According to r²SCAN50, ScBiSe3 (scandium bismuth selenide) [P21/m] has a unit cell volume of 288.6 Å³, a number of atoms in the cell of 10 and a volume per atom of 28.86 Å³.